Computed values

| Compound | System | Theory | Migration energy for three-dimensional diffusion [eV] |
|---|---|---|---|
| zinc-blende gallium monophosphide | interstitial B (B_i) diffusion, +1 charge state | RPA+ on HSE06's orbitals | 0.83 |